NiAl/ZnO(0001) by r²SCAN -> interface energy -1.33 J/m²
MoB/BAs(001) by r²SCAN -> interface energy 1.65 J/m²
WSi2/BP(001) by r²SCAN -> interface energy 1.92 J/m²
TiSi/Si(111), with segregated Se by r²SCAN -> interface energy 1.16 J/m²
VPt/6H-SiC(0001) by r²SCAN -> interface energy 1.30 J/m²
RhGe/GaAs(001) by r²SCAN -> interface energy 1.07 J/m²
CoZn13/InAlAs2(001) by r²SCAN -> interface energy 0.64 J/m²
NiSi2 on InP(110) by r²SCAN -> interface energy 0.93 J/m²